With r2SCAN, we obtain for Sr$_{2}$Pt$_{3}$InGe$_{4}$ (space group P-4m2) an abs. cross section per particle volume (small sphere in water, 400–700 nm) of 22 μm²/μm³ and an abs. cross section per particle volume (small sphere in water, 700–1350 nm) of 7.2 μm²/μm³. Calculations on CaIrPtSi$_{2}$ (space group I-4m2) with r2SCAN yield an abs. cross section per particle volume (small sphere in water, 400–700 nm) of 20 μm²/μm³ and an abs. cross section per particle volume (small sphere in water, 700–1350 nm) of 5.2 μm²/μm³. With r2SCAN, we obtain for La$_{3}$Ni$_{2}$Ir$_{7}$ (space group R-3m) an abs. cross section per particle volume (small sphere in water, 400–700 nm) of 12 μm²/μm³ and an abs. cross section per particle volume (small sphere in water, 700–1350 nm) of 2.9 μm²/μm³. Calculations on ScPdPtSn (space group F-43m) with r2SCAN yield an abs. cross section per particle volume (small sphere in water, 400–700 nm) of 21 μm²/μm³ and an abs. cross section per particle volume (small sphere in water, 700–1350 nm) of 6.2 μm²/μm³. Calculations on Ca$_{2}$RhCuIn (space group Imm2) with r2SCAN yield an abs. cross section per particle volume (small sphere in water, 400–700 nm) of 24 μm²/μm³ and an abs. cross section per particle volume (small sphere in water, 700–1350 nm) of 8.0 μm²/μm³. Calculations on Sr$_{2}$In$_{3}$Bi$_{2}$ (space group C2/m) with r2SCAN+rVV10 yield an abs. cross section per particle volume (small sphere in water, 400–700 nm) of 14 μm²/μm³ and an abs. cross section per particle volume (small sphere in water, 700–1350 nm) of 4.9 μm²/μm³. Calculations on Sr4PtN (space group C2/c) with r2SCAN yield an abs. cross section per particle volume (small sphere in water, 400–700 nm) of 26 μm²/μm³ and an abs. cross section per particle volume (small sphere in water, 700–1350 nm) of 14 μm²/μm³. Calculations on ZrMoCr$_{4}$ (space group F-43m) with r2SCAN yield an abs. cross section per particle volume (small sphere in water, 400–700 nm) of 8.1 μm²/μm³ and an abs. cross section per particle volume (small sphere in water, 700–1350 nm) of 2.5 μm²/μm³. Calculations on Ca$_{7}$Pd$_{2}$Au$_{2}$ (space group Imm2) with r2SCAN yield an abs. cross section per particle volume (small sphere in water, 400–700 nm) of 43 μm²/μm³ and an abs. cross section per particle volume (small sphere in water, 700–1350 nm) of 5.2 μm²/μm³. With r2SCAN, we obtain for YRhCu$_{2}$ (space group I4/mmm) an abs. cross section per particle volume (small sphere in water, 400–700 nm) of 12 μm²/μm³ and an abs. cross section per particle volume (small sphere in water, 700–1350 nm) of 5.5 μm²/μm³. With r2SCAN, we obtain for Mo$_{3}$RhB$_{3}$ (space group Cmcm) an abs. cross section per particle volume (small sphere in water, 400–700 nm) of 12 μm²/μm³ and an abs. cross section per particle volume (small sphere in water, 700–1350 nm) of 3.2 μm²/μm³. With r2SCAN, we obtain for Ca2FeAgN (space group P4/mmm) an abs. cross section per particle volume (small sphere in water, 400–700 nm) of 24 μm²/μm³ and an abs. cross section per particle volume (small sphere in water, 700–1350 nm) of 7.9 μm²/μm³. Calculations on Th$_{2}$CoNi (space group P2$_{1}$/m) with r2SCAN yield an abs. cross section per particle volume (small sphere in water, 400–700 nm) of 12 μm²/μm³ and an abs. cross section per particle volume (small sphere in water, 700–1350 nm) of 4.1 μm²/μm³. With r2SCAN, we obtain for Mg$_{2}$SbN (space group R-3m) an abs. cross section per particle volume (small sphere in water, 400–700 nm) of 22 μm²/μm³ and an abs. cross section per particle volume (small sphere in water, 700–1350 nm) of 3.7 μm²/μm³. Calculations on La$_{3}$Ag$_{2}$Zn$_{2}$Si$_{4}$ (space group Immm) with r2SCAN yield an abs. cross section per particle volume (small sphere in water, 400–700 nm) of 14 μm²/μm³ and an abs. cross section per particle volume (small sphere in water, 700–1350 nm) of 6.6 μm²/μm³. With r2SCAN, we obtain for Sc$_{6}$WSb$_{2}$ (space group P-62m) an abs. cross section per particle volume (small sphere in water, 400–700 nm) of 16 μm²/μm³ and an abs. cross section per particle volume (small sphere in water, 700–1350 nm) of 4.0 μm²/μm³.